Cu3AsS4 [I-42m], S on As's site, in the growth that favours it most by r2SCAN with HSE06 band edges (remark: further charges may be stable) => formation energy in the -1 charge state with the Fermi level at the valence band maximum 2.06 eV
gold scandium oxide Au3ScO6 [P-1, No. 2] by DFT-r2SCAN => mean on-site interatomic force constant (IFC) for Au 471 N/m, mean on-site interatomic force constant (IFC) for Sc 199 N/m, mean on-site interatomic force constant (IFC) for O 254 N/m
Rb4SSe [P4/mmm], on the lattice of K4SSe by evGW@r2SCAN => calculated lowest direct bandgap 4.391 eV
BaCuScTe2Se [Cmcm, No. 63], F dopant on a Se site by DFT-HSE06 (remark: further charges may be stable) => (+/0) charge transition level above the VBM 1.00 eV, (+/0) charge transition level below the CBM 0.02 eV
thallium gallium telluride TlGaTe2 [I4/mcm, No. 140] by r2SCAN+rVV10 => electron effective mass in the ab plane 0.21 m0, conduction-band effective mass along c 0.16 m0
Si1−xGex (x = 0.75)/Si1−xGex (x = 0.53125) heterojunction on a (001) Si0.25Ge0.75 substrate by HSE06 + SOC => barrier height for electrons going from the first layer to the second layer -0.228 eV, barrier height for holes going from the first layer to the second layer 0.140 eV, calculated band gap E_g of the first layer 0.925 eV, calculated band gap E_g of the second layer 0.836 eV
LaRuRhAs2 [I-4m2] by DFT-r2SCAN => G 41.4 GPa, Young's modulus E 111 GPa, Poisson's coefficient ν 0.33, calculated density 8.47 g cm⁻³, bulk modulus B 104 GPa, universal anisotropy factor A_U 2.5
InAl3PSb3 [Pmm2, No. 25], neutral Sb monovacancy (site 3 of 3), 32-atom supercell by PBEsol+D3 (remark: doubtful) => total spin magnetic moment of the cell 0.406 Bohr magnetons, largest local magnetic moment (spin contribution) 0.116 Bohr magnetons
cubic strontium fluoride (110)/tetragonal copper gallium diselenide (110) by r2SCAN+rVV10 => ideal work of separation 0.649 J/m^2, shortest interatomic distance across the interface 1.90 angstrom, interfacial dipole -2.14 eV
Y2Ru2Al intermetallic [Cmce, No. 64] by DFT-r2SCAN => Y-site V_zz -4.36 ×10²¹ V/m², EFG asymmetry parameter η at the Y site 0.36, Ru-site V_zz -16.8 ×10²¹ V/m², EFG asymmetry parameter η at the Ru site 0.17, size of the Ru NMR quadrupolar coupling C_Q 187 MHz, highest ν_NQR(Ru) 55.7 MHz
Mg3ZnCd2Cl6 [C2/m] by HSE03 => calculated E_gap 0.4 eV
CuAl3O2N2 [P-3m1, No. 164] by the Bethe-Salpeter equation (on r2SCAN's bands) => BSE binding energy of the lowest singlet exciton 0.640 eV, E(S_1) − E(T_1) 133.4 meV, polarization-maximized oscillator strength of the lowest bright excitonic transition 12.3 per nm³, total oscillator strength of the lowest bright exciton 8.22 per nm³, energy difference ΔE between the first non-dark singlet state and the lowest singlet state 0.000 meV, splitting between the lowest singlet and the lowest bright exciton 0.000 meV
Fm-3m TiC(100) on Fm-3m VN(100) by r2SCAN+rVV10 => ideal work of separation 1.33 J/m^2, shortest interatomic distance across the interface 1.92 angstrom, junction contact potential 0.867 eV
Ca5Au2Ga2 intermetallic [Cmce, No. 64] by DFT-r2SCAN => fraction of daylight transmitted by a 10-nm-thick film 34 %, width of the photon-energy range with hyperbolic dispersion 0.00 eV, ⟨ε_2^inter⟩ (800–2500 nm) 30
TiO(NO3)2 [P21/c, No. 14] by r2SCAN+rVV10 => formation energy from the elements -1.2 eV per atom
indium gallium rhodium sulfide InGaRhS4 [Imma, No. 74] by DFT-r2SCAN => 44 component of the elastic stiffness tensor in Voigt notation 42.3 GPa, 55 component of the elastic stiffness tensor in Voigt notation 37.5 GPa, 66 component of the elastic stiffness tensor in Voigt notation 22.3 GPa